Rb₂KH₂(BH₄) (space group P3m1) by r2SCAN+rVV10 -> cell volume V (Z = 1) 179.8 Å³
HfNi₃ (space group Pm3̄m) by DFT (r2SCAN) -> cell volume V (Z = 1) 50.44 Å³